Calculated properties

r2SCAN run on Sc2IrSi2 (P4/mbm) finished: shear modulus = 63.6 GPa, modulus of elasticity in tension = 167 GPa, Poisson's ratio = 0.32, crystallographic density Dx = 6.82 g/cm³, B = 149 GPa
r2SCAN run on Dy2W3O12 (C2/c), at 300 K finished: median phonon mean free path for heat conduction = 14 nm, median speed of heat-carrying phonons = 1.9 km s⁻¹, median relaxation time of heat-carrying phonons = 6.9 ps
r2SCAN run on tetragonal Sr₁₂Ga₁₄O₃₃ (301) (I4̄, No. 82) finished: surface energy σ = 0.97 J/m²
r2SCAN run on SrPd4In (F-43m) finished: unscreened free-carrier plasma energy ħω_p = 3.91 eV, lowest plasmon energy ħω_pl = 8.98 eV, negative of the ratio of the real to the imaginary part of the permittivity at 633 nm = 0.38, fraction of incident sunlight absorbed by an opaque specimen = 37 %, VLT (10 nm film) = 22 %, average interband ε₂ between 800 and 2500 nm = 38
r2SCAN run on orthorhombic Eu₃In₂O₇ (Cmc2₁, No. 36) finished: V/N = 14.3 Å³/atom
PBEsol+D3 run on Cd2Ge2P3Sb (C2) (remark: doubtful: it includes the strain energy of another functional's geometry) finished: E_form = -0.01 eV per atom
PBEsol run on monoclinic InAl₂P₂Sb (Cm, No. 8) finished: lowest optical-branch frequency at the BZ center (negative for an imaginary mode) = 64.43 cm^-1
r2SCAN run on CuAu-ordered CuInS2 (P-4m2), (001) surface, ending in half a plane of Cu over S finished: outward shift δz of outer Cu atoms with respect to mid-slab = -1.06 Å
r2SCAN+U run on triclinic Ba₃CdCr₄(PO₄)₈ (P1, No. 1) finished: shear modulus = 42 GPa, modulus of elasticity in tension = 101 GPa
r2SCAN run on tetragonal Sc₂MgSi₂ (110) (P4/mbm, No. 127), terminated by a half layer of Mg, with Sc beneath finished: vacuum work function = 3.48 eV
r2SCAN run on Rb3Y2ScO6 (C2/m) finished: E_hull = 13 meV/atom, cohesive energy per atom = 5.57 eV per atom, crystallographic density Dx = 4.90 g/cm³
r2SCAN run on monoclinic YPd₈Au₂ (C2/m, No. 12) finished: electron occupation of the 4d subshell per yttrium atom = 1.9, DOS-weighted average of E − EF over occupied Y 4d states = -2.80 eV, electron occupation of the 4d subshell per palladium atom = 9.4, DOS-weighted average of E − EF over occupied Pd 4d states = -2.26 eV, electron occupation of the 5d subshell per gold atom = 9.7, DOS-weighted average of E − EF over occupied Au 5d states = -3.94 eV
r2SCAN+rVV10 run on triclinic CsLi₂TlBr₆ (P1, No. 1) finished: mean energy of the filled bromine 4p states measured from the valence band edge = -1.12 eV
LDA run on orthorhombic InAl₃ (Cmmm, No. 65) (remark: doubtful) finished: avg. Fermi velocity vF = 11.94 10⁵ m/s
r2SCAN with spin–orbit coupling run on orthorhombic SrGa₄O₇ (Pmn2₁, No. 31) finished: r2SCAN gap with SOC = 3.36 eV
r2SCAN run on cubic K₂NiF₆ (Fm3̄m, No. 225), neutral F-site vacancy (V_{F}), 36-atom cell finished: calculated widest gap in the density of states around EF = 1.302 eV, calculated energy separation between the highest filled and lowest empty states = 1.302 eV
r2SCAN+U run on triclinic LiLa₂CrO₆ (P1̄, No. 2) finished: effective DOS Nv (T = 300 K) = 8.9e+20 cm^-3, separation of the two highest valence bands in the VBM spin channel = 0.03 eV, energy distance to the opposite-spin VBM = 1.28 eV
r2SCAN run on 1111-type CaFeAsF, at 600 K finished: κ_lat = 3.3 W m-1 K-1, kL (no isotope scattering) = 3.3 W m-1 K-1, κ_lat (grain size 100 nm) = 2.6 W m-1 K-1, phonon thermal diffusivity = 1.3 mm²/s, isochoric heat capacity per unit volume = 2.46 MJ/(m³ K), heat-capacity-weighted anharmonic phonon linewidth as a percentage of frequency = 2.8
r2SCAN+rVV10 run on F4̄3m ZnS(110)/I4̄2d CuGaSe₂(110) interface finished: valence band offset of ZnS with respect to CuGaSe₂ = -1.39 eV
HSE06 with spin–orbit coupling run on orthorhombic SrPdPt₂O₆ (Cmmm, No. 65), electron carriers finished: S (300 K, doping 1e+18 cm⁻³) = -553 μV/K, S (300 K, doping 1e+19 cm⁻³) = -356 μV/K, S (300 K, doping 1e+20 cm⁻³) = -168 μV/K, S (300 K, doping 1e+21 cm⁻³) = -49 μV/K
PBEsol run on hexagonal CaAuSb (P6₃mc, No. 186), +2.4% biaxial strain in the (10-10) plane finished: E_strained − E_unstrained = 7.448 meV/atom, average in-plane stress (tensile positive) = 2.042 GPa
r2SCAN+rVV10 run on CaSn2N2 (R-3m) finished: distance between the nearest tin and nitrogen atoms = 2.29 Å, distance between the nearest calcium and nitrogen atoms = 2.46 Å
HSE06 with spin–orbit coupling run on tetragonal Y₂TiMoO₈ (I4̄, No. 82), hole carriers finished: S (300 K, doping 1e+18 cm⁻³) = 759 μV/K, S (300 K, doping 1e+19 cm⁻³) = 561 μV/K, S (300 K, doping 1e+20 cm⁻³) = 364 μV/K, S (300 K, doping 1e+21 cm⁻³) = 180 μV/K
r2SCAN run on tetragonal Ti₆NiRh (I4/mmm, No. 139) finished: ε2^inter(3 eV) = 18, ε2^inter(5 eV) = 7.6
r2SCAN+rVV10 run on trigonal Sn₃HfS₃Se₅ (P3m1, No. 156), -2% biaxial strain in the (0001) plane (remark: doubtful: two programs disagree under rev-vdW-DF2) finished: calculated VBM–CBM gap = 0.75 eV
r2SCAN+rVV10 run on cubic Fr₂OsBr₆ (Fm3̄m, No. 225) finished: E_hull = 0.0 meV/atom, crystallographic density Dx = 6.02 g/cm³, spin-orbit-corrected formation energy per atom = -1.115 eV per atom
r2SCAN run on Ca4Ir7As6 (Im-3m), 193Ir Mössbauer spectrum finished: average isomer shift relative to Ir metal = -0.83 mm/s
WC run on Zr2IrCo (P4/mmm) finished: total magnetic moment per atom = 0.31 μB/atom
r2SCAN run on orthorhombic TiNb₂Ir₅ (Pbam, No. 55) finished: N(EF) with SOC = 0.53 per eV per atom, binding energy per atom relative to free atoms (SOC included) = 6.84 eV per atom
HSE06 with spin–orbit coupling run on glauberite Na₂Ca(SO₄)₂, hole carriers (remark: The holes are so heavy that they may hop rather than move in bands, which the calculation assumes) finished: maximum power factor divided by relaxation time at 300 K = 10 ×10¹⁰ W/(m K² s), maximum power factor divided by relaxation time at 600 K = 11 ×10¹⁰ W/(m K² s), maximum power factor divided by relaxation time at 900 K = 9.4 ×10¹⁰ W/(m K² s)
phonons at Γ and the response to a field (r2SCAN) run on delafossite CuGaO2 (R-3m) finished: static permittivity entered in the AMSET transport calculation = 9.8, effective POP energy = 72 meV
r2SCAN run on tetragonal Dy₅B₂C₅ (P4/ncc, No. 130) finished: DOS at the Fermi level = 0.29 per eV per atom